Simulation summary

hybrid DFT (HSE06) gives Sc₂BiSb in P-6m2 (remark: doubtful: it includes the strain energy of another functional's geometry) a formation enthalpy of -1.0 eV atom⁻¹. DFT (r2SCAN) gives AgCuHgSiSe₄ in I-4 an ab-plane effective electron mass of 0.063 m_e and a me*[001] of 0.086 m_e. r²SCANh gives RbSn₂Cl₅ in Fmmm a calculated widest DOS gap near the Fermi level EF of 3.933 eV and a calculated electronic gap between occupied and empty levels of 3.933 eV. r²SCAN+D3(BJ) gives the (101) surface of Ti3IrRh2 in P4/mmm (8.4 Å film) a DOS within ~0.2 eV of EF of 0.602 states/eV per atom. r²SCAN with HSE06 band edges predicts that Au on amorphous SiO2 (remark: a learned potential made the glass; doubtful) has a p-SBH of 4.337 eV. r²SCAN+U predicts that Fe2Ti3W(PO4)6 in P1 has a minimum phosphorus–oxygen bond distance d_min of 1.50 angstrom, a minimum titanium–oxygen bond distance d_min of 1.87 angstrom, a minimum tungsten–oxygen bond distance d_min of 2.07 angstrom and a minimum iron–oxygen bond distance d_min of 2.12 angstrom. r²SCAN+rVV10 predicts that Fm-3m CoSi2(111) on I4/mmm NbPd3(112) has a W_sep of 3.66 J m-2, a minimum interfacial distance of 2.32 angstrom and a Φ(CoSi₂) − Φ(NbPd₃) of 0.31 eV. DFT (r2SCAN) predicts that CaEuPd₄Tl₂ in P-6m2 has a m(Eu) of 6.74 μ_B. HSE06 + spin-orbit coupling gives AlN/Al0.9375Ga0.0625N on AlN(10−10) a CBO (Al₀.₉₃₇₅Ga₀.₀₆₂₅N − AlN) of -0.127 eV, a calculated bandgap of AlN of 5.64 eV and a calculated bandgap of Al₀.₉₃₇₅Ga₀.₀₆₂₅N of 5.46 eV. DFT (r2SCAN) gives La2HgGe2 in P4/mbm a CIELAB lightness L* of 77, a CIE 1976 a* coordinate of 2, a CIE b* of 4 and a C* of 5. DFT (r2SCAN) gives Mn₃Pt in P-4m2 an unscreened Drude plasma frequency ħω_p of 3.79 eV, a minimum unscreened plasma energy over polarizations of 3.44 eV, an energy of the lowest plasmon mode of 11.24 eV, a solar absorptance of an opaque sample of 47 %, a luminous transmittance of a 10 nm thick film of 23 % and a hyperbolic window width of 0.00 eV. DFT (r2SCAN) gives Ba₂IrCu in R3m (-0.75% biaxial strain parallel to (0001)) a cell volume per atom of 35 Å³ per atom. DFT (r2SCAN) predicts that Ba2TeO5 in C2 has an average Bader volume of Ba of 27.0 Å³, an average Bader volume of Te of 10.6 Å³ and an average Bader volume of O of 18.0 Å³. hybrid DFT (HSE06) gives Cd₅OS₄ in I-4m2 (temperature: 300) a κL,c (300 K, BTE, HSE06) of 6.20 W m⁻¹ K⁻¹. DD-RSH-CAM gives a Cl atom occupying an O lattice site (Cl_O) in Na₅Nd₄Si₄O₁₆F in I-4 (8g site at (0.11, 0.38, 0.03)) (remark: 4f levels left out) a (+1/-1) thermodynamic transition level above the valence band edge of 6.78 eV and a (+1/-1) thermodynamic transition level below the conduction band edge of 1.66 eV. DFT (r2SCAN) gives AgZnGaS₃ in Cm a r2SCAN electronic dielectric constant of 6.05.